C8H5N4NaO4 (P-1) was studied in r²SCAN+rVV10, where its C24 equals 6.5 GPa, its C25 equals -7.6 GPa, its C26 equals 3.5 GPa, its C34 equals 4.4 GPa, its C35 equals -9.8 GPa and its C36 equals 1.5 GPa.
PdCo2Fe4Mn (I4/mmm) was studied in HSE06, where its total magnetic moment per atom equals 2.5 μB per atom.